Computed values

## crystal of ZnTe grown at anion share 1 and a temperature of 600 °C, with lithium doping of 10^17.25 per cm³
Our DFT code (r2SCAN) results
log10 of the holes per cm³: 18.41
log10 of the solubility per cm³: 20.09
supersaturation: -0.778 eV

## 4H-SiC, doped with 10^20.7 cm⁻³ Al, grown at 1500 °C with anion share 1
VASP (PBEsol with hybrid band edges) results
log10 of the holes per cm³: 17.27
acceptor level: 0.354 eV
supersaturation: 0.752 eV

## niobium-doped WS2 with a dopant concentration of 10^20.17 cm⁻³, annealed at 600 °C after growth at 950 °C, an anion share of 0.6 and a hydrogen partial pressure of 10^−3.5 bar
HSE06 defect energies in mass action results
remark: hydrogen from H2 or its compound with the anion, whichever gives it the lower chemical potential
log10 of the holes per cm³: 19.32
supersaturation: -0.284 eV

## Si, doped with 10^20.25 cm⁻³ B, grown at 700 °C
HSE (25% exact exchange in Si, 33% in Ge) defect energies with mass action results
log10 of the holes per cm³: 20.20
supersaturation: 0.722 eV

## crystal of CuI grown at anion share 0.85 and a temperature of 150 °C, with lithium doping of 10^19 per cm³
VASP (PBEsol with hybrid band edges) results
log10 of the holes per cm³: 18.58
acceptor level: 0.150 eV
log10 of the compensating charge per cm³: 15.43
log10 of the solubility per cm³: 21.03
supersaturation: -0.171 eV

## CuGaO2:Mg ([Mg] = 10^20.6 cm⁻³, growth temperature 400 °C, anion share 0.5, Cu share 1)
HSE06 defect energies in mass-action equilibrium results
log10 of the holes per cm³: 18.77
log10 of the compensating charge per cm³: 12.31

## solid solution of 25 mol% MoS2 in WS2, Nb-doped at a level of 10^20.6 cm⁻³, after growth at 1025 °C with anion share 1
VASP (PBEsol with hybrid band edges) results
log10 of the holes per cm³: 20.60
log10 of the solubility per cm³: 20.42
supersaturation: 0.166 eV

## Si:Ga (N_Ga = 10^20.3 cm⁻³, T_growth = 850 °C)
VASP (PBEsol with hybrid band edges) results
log10 of the holes per cm³: 20.29
acceptor level: 0.0431 eV
supersaturation: 0.443 eV

## InAs with 47% GaAs, doped with 10^19.3 cm⁻³ Zn, grown at 850 °C with anion share 0.2 and 10^−1 bar of hydrogen, annealed at 400 °C
VASP (PBEsol) results
log10 of the holes per cm³: 19.30
acceptor level: 0.0181 eV
supersaturation: -0.550 eV

## 4H-SiC co-doped with Al (10^18 cm⁻³) and Ge (10^19 cm⁻³) and grown at 1500 °C with an anion share of 1
Our DFT code (r2SCAN) results
log10 of the holes per cm³: 17.45
acceptor level: 0.160 eV
supersaturation: -0.494 eV

## solid solution of 50 mol% SnSe in SnS, K-doped at a level of 10^18.5 cm⁻³, after growth at 400 °C with anion share 0.9
VASP (PBEsol with hybrid band edges) results
log10 of the holes per cm³: 18.71
acceptor level: 0.00237 eV
log10 of the compensating charge per cm³: 12.05
supersaturation: -0.166 eV

## crystal of CdTe grown at anion share 0.98 and a temperature of 1000 °C, with lithium doping of 10^20.7 per cm³
HSE (33% exact exchange) defect energies in mass action results
log10 of the holes per cm³: 19.21
log10 of the solubility per cm³: 21.22
supersaturation: -0.0829 eV

## crystal of BAs grown at anion share 1 and a temperature of 900 °C, with beryllium doping of 10^19.75 per cm³
Our DFT code (r2SCAN) results
log10 of the holes per cm³: 19.75
supersaturation: 0.111 eV

## crystal of MoTe2 grown at anion share 0.35 and a temperature of 800 °C, with niobium doping of 10^20.51 per cm³
Our DFT code (r2SCAN) results
log10 of the holes per cm³: 20.51
acceptor level: 0.0649 eV
log10 of the solubility per cm³: 21.07
supersaturation: -0.260 eV

## solid solution of 40 mol% WS2 in WSe2, Ta-doped at a level of 10^20.65 cm⁻³, after growth at 1100 °C with anion share 0.6
VASP (PBEsol with hybrid band edges) results
log10 of the holes per cm³: 20.65
log10 of the solubility per cm³: 20.75
supersaturation: -0.0647 eV

## crystal of GaP grown at anion share 0 and a temperature of 900 °C, with beryllium doping of 10^17 per cm³
VASP (PBEsol with hybrid band edges) results
log10 of the holes per cm³: 16.98
acceptor level: 0.0392 eV
log10 of the compensating charge per cm³: 12.58
supersaturation: -0.919 eV

## GaP with 35% GaAs, doped with 10^18.95 cm⁻³ Be, grown at 1000 °C with anion share 0.45
HSE (33% exact exchange) defect energies in mass action results
log10 of the holes per cm³: 18.95
log10 of the compensating charge per cm³: 15.27
supersaturation: -0.398 eV

## crystal of WSe2 grown at anion share 0.1 and a temperature of 1000 °C, with arsenic doping of 10^18 per cm³
Our DFT code (r2SCAN) results
log10 of the holes per cm³: 17.72
acceptor level: 0.0903 eV
supersaturation: -0.752 eV

## Si with 15% Ge, doped with 10^18.4 cm⁻³ B, grown at 900 °C with 10^−4 bar of hydrogen, annealed at 900 °C
HSE (25% exact exchange in Si, 33% in Ge) defect energies in mass action results
log10 of the holes per cm³: 18.40
supersaturation: -0.157 eV

## beryllium-doped GaAs with a dopant concentration of 10^20.7 cm⁻³, annealed at 550 °C after growth at 720 °C, an anion share of 0.75 and a hydrogen partial pressure of 10^−1 bar
VASP (PBEsol) results
log10 of the holes per cm³: 20.70
acceptor level: 0.0202 eV

## AlAs with 40% GaAs, doped with 10^18 cm⁻³ Mg, grown at 520 °C with anion share 0.8 and 10^−3 bar of hydrogen, annealed at 350 °C
Our DFT code (r2SCAN) results
log10 of the holes per cm³: 17.86
acceptor level: 0.0462 eV
supersaturation: -0.0908 eV

## crystal of SnSe grown at anion share 1 and a temperature of 300 °C, with sodium doping of 10^18.1 per cm³
VASP (PBEsol with hybrid band edges) results
log10 of the holes per cm³: 18.22
supersaturation: -0.295 eV

## CuInSe2:Zn ([Zn] = 10^18 cm⁻³, growth temperature 350 °C, anion share 1, Cu share 1)
VASP (PBEsol) results
log10 of the holes per cm³: 20.70
acceptor level: 0.0386 eV
log10 of the compensating charge per cm³: 18.12
supersaturation: -0.390 eV

## GaSb with 40% AlSb, doped with 10^19.1 cm⁻³ Be, grown at 520 °C with anion share 0.5 and 10^−3 bar of hydrogen, annealed at 350 °C
Our DFT code (r2SCAN) results
log10 of the holes per cm³: 19.10
acceptor level: 0.0177 eV
log10 of the solubility per cm³: 19.85
supersaturation: -0.264 eV